DFT results

At the r2SCAN+DMFT at 600 K with a fixed double counting, paramagnetic level, Mn9FeZnAl4B10 [Amm2] (double counting: fixed, bands: r2scan, kelvin: 600) shows a paramagnet's gap by DMFT of 0.0 eV, a paramagnet's largest lasting local moment along one axis by DMFT of 0.78 μB and a largest instantaneous local moment along one axis by DMFT of 1.92 μB.
At the r2SCAN with HSE06 band edges level, C replacing Sb in ZrRhSb [F4̄3m, #216] (in the growth limit that most favours this defect) (remark: further charges may be stable) shows a formation energy with Fermi level in mid gap of 4.82 eV.
According to DFT (r2SCAN), CaLaGa₃OS₆ [P2₁, #4] has a static permittivity of 10.9.
According to r2SCAN+rVV10, I4/mmm K2HgO2(001) on F-43m SiGe(110) has a work of separation of 0.279 J/m², a shortest distance across of 3.60 Å and an interface dipole of -2.13 eV.
At the rVV10 level, Tl4Ta2S11 [P-1] shows an energy of formation of -0.60 eV/atom.
According to DFT (r2SCAN), TaNb₂Mo₃ [I4/mmm, #139] has an energy of formation of -0.15 eV/atom.
According to PET-OMat-S (machine-learned potential), ScAuTe₂ [R3̄m, #166] (remark: without LO-TO splitting) has a top optical phonon of 235 cm-1.
According to r2SCAN+rVV10, InVTe₃ [P2₁/m, #11] has an energy above hull of 55 meV/atom, a cohesive energy of 3.47 eV/atom, a density of 6.25 g/cm³ and a formation energy with spin-orbit coupling of -0.447 eV/atom.
At the DFT (r2SCAN) level, PbHg2TeSSe [P21] shows a hole mass (harmonic mean over directions) of 1.204 m_e.
According to DFT (r2SCAN), Tl3Mg2ZnF9 [P-3m1] has a distance to the next valence band of 0.03 eV.
At the hybrid DFT (HSE06) level, ThOsH₆ [R3̄m, #166] shows a computed band gap of 3.21 eV.
When bulk Sc2S3 (Fddd) is measured, the band gap is 2.8 eV. According to DFT (LDA), a sheet of Sc₂S₃ [P3̄m1, #164] (1 ML) has a computed smallest direct gap of 2.316 eV.
At the DFT (r2SCAN) level, Au₂ZnAl [Cm, #8] shows a volume of 16.1 Å³/atom.
According to DFT-PBEsol, MgLu₂SnO₆ [R3̄, #148] has a lowest optical phonon at the zone centre (negative if imaginary) of 120.3 cm⁻¹, a mean electronic relative permittivity of 4.062, a long-wavelength refractive index (mean over directions) of 2.016 and a birefringence (extraordinary less ordinary index) of -0.007.
In experiments on TiO2 (phase not stated), the band gap is 3.05 eV (at T above 800 K). At the GW (G0W0 from r2SCAN) level, ramsdellite-type TiO₂ shows a computed band gap of 4.22 eV.
According to r2SCAN+rVV10 shifted to the HSE06 gap, Na₂TbYSe₄ [P2/m, #10] has a refractive index at 589 nm (perpendicular to the ab plane) of 2.41, a refractive index at 589 nm (along a) of 2.58 and a refractive index at 589 nm (along b) of 2.58.